DFT results

Formula & Space group & Functional & Volume of the unit cell [Å³] & Number of formula units Z \\
\hline
BaSbO$_{2}$Cl & Cmcm, orthorhombic & GAM & 446.3 & 4 \\